DFT results

| crystal | symmetry | experiment | theory | shear modulus [GPa] | E-modulus [GPa] | Poisson's coefficient ν | D_calc [g cm⁻³] | bulk modulus (K) [GPa] | universal anisotropic index |
|---|---|---|---|---|---|---|---|---|---|
| Sn₂OF₂ | C2/m, monoclinic | density 5.11 g/cm³ (single crystal, measured density) | r²SCAN+rVV10 | 15.7 | 39.1 | 0.25 | 5.37 | 24.2 | 1.2 |